Crystal, Symmetry, Method, S_vib(50 K) [J/(mol K)], S_vib(100 K) [J/(mol K)], S_vib(200 K) [J/(mol K)], S_vib(298 K) [J/(mol K)], S_vib(600 K) [J/(mol K)], S_vib(1000 K) [J/(mol K)]
Cs2NaMnF6, C2/m, r2SCAN+U, 42, 113, 232, 316, 480, 605
ScAu3, Pmmn, DFT-r2SCAN, 31.2, 76.8, 137.6, 175.6, 244.0, 294.8
Ba3Al5, P63/mmc, DFT-r2SCAN, 49.6, 122.4, 232.8, 305.6, 440.8, 542.4
LiZn(SO4)F, Pnma, DFT-r2SCAN, 11.2, 40.0, 100.8, 151.2, 262.4, 356.0